{"formula": "triclinic Ca2SrSi3O9", "sg": "P-1", "xc": "r²SCAN", "EFG Vzz (Sr) [×10²¹ V/m²]": 10.5, "Sr quadrupolar asymmetry parameter ηQ": 0.75, "magnitude of CQ(Sr) [MHz]": 77.3, "max. NQR freq. (Sr) [MHz]": 12.3}